Compound & Space group & System & Method & Result \\
\hline
FeCrGe & #216 & - & r2SCAN & magnetic moment 0.1 Bohr magnetons per atom \\
Hf$_{6}$C$_{3}$N & #5 & - & HSE06 & formation energy -1.0 eV/atom \\
Mg3RhSn & Cmcm & - & r2SCAN & electron occupation of the 4d subshell per rhodium atom 8.8; occupied Rh 4d band centre relative to E$_{F}$ -2.47 eV; electron occupation of the 5s subshell per tin atom 1.7; occupied Sn 5s band centre relative to E$_{F}$ -7.85 eV; electron occupation of the 5p subshell per tin atom 3.7; occupied Sn 5p band centre relative to E$_{F}$ -3.01 eV \\
TeS2 & C2 & electrons & HSE06 with spin–orbit coupling & absolute Seebeck coefficient S(T = 600 K) at doping level N = 1e+18 cm⁻³ -628 μV K⁻¹; absolute Seebeck coefficient S(T = 600 K) at doping level N = 1e+19 cm⁻³ -430 μV K⁻¹; absolute Seebeck coefficient S(T = 600 K) at doping level N = 1e+20 cm⁻³ -244 μV K⁻¹; absolute Seebeck coefficient S(T = 600 K) at doping level N = 1e+21 cm⁻³ -103 μV K⁻¹ \\